First-principles data

HSE06+SOC gives tetragonal As5Ba8F in I-4, #82 a undoped Seebeck coefficient (a, 900 K) of -124 μV/K and a undoped Seebeck coefficient (c, 900 K) of -596 μV/K.

HSE06+SOC predicts that tetragonal Ba4Bi2O in I4mm, #107 has a undoped Seebeck coefficient (300 K) of 101 μV/K, a undoped Seebeck coefficient (600 K) of 63 μV/K and a undoped Seebeck coefficient (900 K) of 41 μV/K.

r²SCAN+SOC predicts that trigonal MoS2Se6W3 in P3m1, #156 (remark: The undoped crystal's own electrons and holes change the coefficient by 10 μV/K or more up to 10¹⁸ per cm³ at 600 K and up to 10¹⁹ at 900 K, and the second set's often at heavier doping and lower temperature too. Those values, of which some even have their sign reversed, hang on the gap, and on giving electrons and holes the same relaxation time. r2SCAN usually makes a gap too narrow. HSE06 gives these bands a gap of 0.78 eV) has a undoped Seebeck coefficient (300 K) of -254 μV/K, a undoped Seebeck coefficient (600 K) of -139 μV/K and a undoped Seebeck coefficient (900 K) of -94 μV/K.

r²SCAN+SOC predicts that Sr2AuN in Cmcm (remark: The undoped crystal's own electrons and holes change the coefficient by 10 μV/K or more up to 10²⁰ per cm³ at 300 K, up to 10²⁰ at 600 K and up to 10²¹ at 900 K, and the second set's often at heavier doping and lower temperature too. Those values, of which some even have their sign reversed, hang on the gap, and on giving electrons and holes the same relaxation time. r2SCAN can close a real gap) has a undoped Seebeck coefficient (c, 300 K) of 11 μV/K, a undoped Seebeck coefficient (c, 600 K) of 36 μV/K and a undoped Seebeck coefficient (c, 900 K) of 40 μV/K.